crystal, space group, theory, remark, result
melt-quenched amorphous (Zr0.53Hf0.47)O2, -, r2SCAN+rVV10, a learned potential made the glass, harmonic heat capacity (500 K) 0.407 J/(g K); harmonic heat capacity (600 K) 0.421 J/(g K)
beta-Zn2V2O7, C2/m, DFT-r2SCAN, -, depth of the self-trapped hole's level 1.73 eV; hole self-trapping energy 0.334 eV
YCu2Ge2, I4/mmm, DFT-r2SCAN, -, shear modulus 61 GPa; Young's modulus 155 GPa
Ca4IrO6, R-3c, DFT-r2SCAN, -, field gradient Vzz (O) 8.76 ×10²¹ V/m²; field gradient's asymmetry (O) 0.14; quadrupole coupling size (O) 5.42 MHz; highest NQR line (O) 1.62 MHz